First-principles data

LaZnGa2AlP4O (space group P3m1) by HSE → total magnetic moment 0.00 μB per formula unit
neodymia (space group C2/m) by mBEEF → total magnetic moment 0.00 μB per formula unit
NiHfS3 (space group P3m1) by r²SCAN+rVV10 → total magnetic moment 0.01 μB per formula unit
AlB2-type chromium diboride by GGA-PBEsol (remark: other calculations of this phase find no net moment) → total magnetic moment 0.58 μB per formula unit
Mo1 N28 Si14 W6 (space group R3) by r²SCAN+rVV10 → total magnetic moment 0.00 μB per formula unit
Be2 Br2 F3 K1 (space group P321) by HSE → total magnetic moment 0.00 μB per formula unit
Br12 Mo1 S2 (space group C2/m) by r²SCAN+U+rVV10 (remark: the magnetic order is undecided) → total magnetic moment 0.00 μB per formula unit
Fe1 Sb1 V1 (space group P-3m1) by GGA-PBE → total magnetic moment 0.21 μB per formula unit
O4 V1 W1 (space group Pbcn) by GGA-PBEsol (remark: not the ground state) → total magnetic moment 1.39 μB per formula unit
Ni4 Si2 Zn3 (space group P4/mmm) by r²SCAN → total magnetic moment 0.00 μB per formula unit
Co5 Fe1 Ga2 (space group I4/mmm) by DFT-LDA → total magnetic moment 8.69 μB per formula unit
K1 O3 Pa1 (space group Pm-3m) by r²SCAN → total magnetic moment 0.00 μB per formula unit